Computed values

r2SCAN+rVV10 predicts that C16H11Cl7CoN3 (space group P-1) has an E_hull of 237 meV atom⁻¹, a cohesive energy of the solid of 4.86 eV/atom and a mass per unit volume of 1.94 g/cm3.